Q: What does r2SCAN+rVV10 give for Ba₂OTe (Cmcm)?
A: The bulk modulus B0 is 38 GPa.

Task: estimate the r2SCAN+U result for V₂Co₂BaO₈ (101) (I4₁/acd) (terminated by O (out of CoO₂), with CoO (out of CoO₂) and O beneath).
Answer: m_loc of the uppermost Co sites 2.50 μ_B

Task: estimate the HSE06 result for FeCu₂Br₄ (I4̄2m).
Answer: calculated band gap Eg 2.68 eV

Q: What does r2SCAN give for Cu2ZnSiO4 (I-42m)?
A: The crystallographic density Dx is 5.31 g/cm3, the energy relative to competing phases is 170 meV atom⁻¹ and the atomisation energy per atom is 4.74 eV per atom.

Q: What does r2SCAN+SOC give for ScAgTe₂ (P3̄m1) (remark: The undoped crystal's own electrons and holes change the coefficient by 10 μV/K or more up to 10¹⁸ per cm³ at 300 K, up to 10¹⁹ at 600 K and up to 10²⁰ at 900 K, and the second set's often at heavier doping and lower temperature too. Those values hang on the gap, and on giving electrons and holes the same relaxation time. r2SCAN usually makes a gap too narrow. HSE06 gives these bands a gap of 0.52 eV)?
A: The electrical conductivity per relaxation time σ/τ of the undoped material at 300 K is 0.10 ×10¹⁸ per Ω m s, the electrical conductivity per relaxation time σ/τ of the undoped material at 600 K is 1.1 ×10¹⁸ per Ω m s and the electrical conductivity per relaxation time σ/τ of the undoped material at 900 K is 3.1 ×10¹⁸ per Ω m s.

Task: estimate the HSE06 result for Y3TiO6 (R3).
Answer: net spin moment 0.10 μB per atom

Task: estimate the r2SCAN+D3(BJ) result for Sc2ZnO4 (R3m).
Answer: lowest zone-center optical phonon frequency (negative if imaginary) 96.60 cm^-1, average electronic part of the relative permittivity 4.145, long-wavelength refractive index n∞ averaged over polarisation directions 2.036 and birefringence Δn (ne − no) -0.050

Q: What does HSE06 give for PtAg₂Tl₂O₆ (C2/m)?
A: The calculated band gap Eg is 1.38 eV.

Task: estimate the r2SCAN result for Ag₂SiTe₃ (Cc).
Answer: mean atomic volume 30.4 A^3/atom

Q: What does r2SCAN give for AlZn₂NiLa (Imm2)?
A: The worst-axis resistivity scaling figure of merit ρ0 × λ is 16.7 ×10⁻¹⁶ Ω m².

Task: estimate the PBEsol result for ZnPb₆STe₆ (R3m).
Answer: lowest zone-center optical phonon frequency (negative if imaginary) 23.28 cm^-1

Q: What does r2SCAN+rVV10 and r2SCAN give for PtGeSeS₂ (C2/m)?
A: The electron polaron coupling constant α is 0.205, the electron polaron binding energy Ep is 7.1 meV, the polaron mass for electrons is 0.43 mₑ, the hole–LO-phonon Fröhlich coupling αh is 0.300, the hole-polaron binding energy Eb is 11 meV and the polaron mass for holes is 0.91 mₑ.

Task: estimate the r2SCAN result for GaTaHf (Ima2).
Answer: modulus of rigidity 106 GPa, E 262 GPa, negative ratio of transverse to axial strain 0.23, crystallographic density Dx 13.2 g/cm3, bulk modulus 163 GPa and universal anisotropy index A^U 0.15

Q: What does r2SCAN+rVV10 give for PtIrBa₄ (C2/c)?
A: The mean Ba Bader volume is 41.3 Å3, the mean Ir Bader volume is 43.8 Å3 and the mean Pt Bader volume is 43.3 Å3.

Q: What does r2SCAN give for SnPrLi (P6₃mc)?
A: The mean atomic volume is 25.8 A^3/atom.

Q: What does PBEsol give for IrLa₂Te (R3̄m)?
A: The mean atomic volume is 29.1 A^3/atom.

Task: estimate the r2SCAN result for BiCaO₂F (001) (P2₁/m) (Bi-terminated, with O beneath).
Answer: depth of empty surface states below the conduction band minimum 1.15 eV and mean of the two principal surface stresses (tension positive) 2.0 N/m

Task: estimate the r2SCAN+rVV10 shifted to the HSE06 gap result for C₂₀H₁₁ClN₂O₃ (P1̄).
Answer: refractive index in the long-wavelength limit 1.93, optical permittivity ε_opt 3.72, real part of the complex refractive index at 589 nm 1.97, static electronic birefringence 0.483, birefringence value (Δn) at λ = 589 nm 0.628 and direct optical absorption onset E_onset at 1 μm⁻¹ 1.74 eV

Task: estimate the EAM (force field) result for Cu₂Co₂Ti₃ (I4/mmm) (pressure: 3 GPa).
Answer: mean atomic volume 13.7 A^3/atom

Q: What does r2SCAN give for MoW₃ (100) (P4/mmm) (WMo-terminated, with 2 W beneath)?
A: The E_vac − EF is 4.70 eV.

Task: estimate the revTPSS result for CuNiBaSi (P6₃mc).
Answer: D(E) averaged from about 0.2 eV below to about 0.2 eV above EF 0.552 states/eV per atom

Task: estimate the PBEsol result for Rb₂TeAt₆ (I4/m).
Answer: E_f -0.83 eV per atom

Q: What does r2SCAN+U give for V₃Pb₂O₉ (Cc)?
A: The maximum integrated spin magnetization within an atomic sphere is 0.71 μ_B and the energy difference E_non-AM − EAM between the most stable non-altermagnetic and altermagnetic orders is -0.7 meV per magnetic atom.

Task: estimate the r2SCAN result for MgSeO₄·2H₂O (I4̄3d).
Answer: E_f -1.28 eV per atom

Task: estimate the HSE06 result for a neutral Ni vacancy (site 1 of 2) in Fr2Ni3S4 (Fmmm) (36-atom cell).
Answer: calculated largest energy gap near the Fermi level 1.126 eV, calculated ε(lowest unoccupied) − ε(highest occupied) 0.153 eV, total spin magnetic moment of the cell 2 μ_B and maximum atom-resolved spin moment 0.231 μ_B

Q: What does r2SCAN give for FrTe2O6 (R-3m)?
A: The main component Vzz of the EFG tensor at Fr is -2.24 ×10²¹ V/m² and the asymmetry parameter η of the Fr EFG tensor is 0.00.

Q: What does r2SCAN+rVV10 give for Al(100) [Fm3̄m] on AgYTe₂(001) [P4̄2₁m]?
A: The minimum atom–atom distance between film and substrate is 2.83 Å and the interface dipole barrier is 0.133 eV.

Task: estimate the HSE06 result for Pd replacing W (PdW) in WBaO₄ (C2/c) (1-in-4 replacement).
Answer: unit-cell parameter a 5.637 Å, unit cell dimension c 12.80 Å, average of the 4 shortest interatomic distances from the doping site 1.792 Å and change in average atomic volume -0.074 %

Q: What does r2SCAN give for hexagonal Li3P (P63/mmc) (at 300 K)?
A: The phonon thermal conductivity is 3.6 W/m·K, the isotope-pure lattice thermal conductivity (LTC) is 3.6 W/m·K, the lattice thermal conductivity including grain-boundary scattering (100 nm grains) is 3.1 W/m·K, the lattice component of thermal diffusivity is 1.5 mm²/s, the isochoric volumetric heat capacity is 2.34 MJ/(m³ K) and the heat-capacity-weighted mean anharmonic linewidth relative to frequency (%) is 5.6.

Q: What does r2SCAN+rVV10 give for C₁₂H₁₂N₂O₃S (P1̄)?
A: The hydrostatic pressure coefficient of the energy gap is -98.1 meV/GPa, the calculated band gap volume deformation potential is 1.32 eV, the calculated hydrostatic deformation potential of the lowest direct gap (dE/d ln V) is 1.26 eV and the bulk modulus is 13.4 GPa.

Task: estimate the r2SCAN+rVV10 result for Ba2Mg2Sb3 (C2/m).
Answer: elastic constant C11 74.8 GPa, elastic constant C12 18.4 GPa, elastic constant C13 20.2 GPa, elastic constant C22 72.5 GPa, elastic constant C23 27.6 GPa and elastic constant C33 62.7 GPa

Q: What does r2SCAN give for GaNb₂ (P4₂/mnm)?
A: The worst-axis resistivity scaling figure of merit ρ0 × λ is 25.1 ×10⁻¹⁶ Ω m².